Simulation summary

Task: estimate the r²SCAN result for Ca₃Pd₃Ga₈ (space group Immm).
Answer: mean Bader charge (Ca) 1.38 e, mean Bader charge (Pd) -0.80 e and mean Bader charge (Ga) -0.22 e

Task: estimate the HSE06 with spin–orbit coupling result for hole carriers in La₂Zn₆Ge₃ (space group P6̄2m).
Answer: Seebeck coefficient at 600 K (doping 1e+18 per cm³) -44 μV/K, Seebeck coefficient at 600 K (doping 1e+19 per cm³) -43 μV/K, Seebeck coefficient at 600 K (doping 1e+20 per cm³) -36 μV/K and Seebeck coefficient at 600 K (doping 1e+21 per cm³) 60 μV/K